formula & theory & lowest q = 0 optical phonon frequency ν$_{opt}$ (minus sign if imaginary) [1/cm] \\
\hline
gamma-FeSi$_{2}$ & MACE-MPA-0 (machine-learned potential) & 264.4 \\